{"compound": "ScHfGaGe3", "space_group": "Amm2", "method": "r²SCAN", "ρλ figure of merit along the worst transport axis [×10⁻¹⁶ Ω m²]": 19.9}
{"compound": "Sc2CrAlC", "space_group": "P4/mmm", "method": "r²SCAN", "ρλ figure of merit along the worst transport axis [×10⁻¹⁶ Ω m²]": 44.2}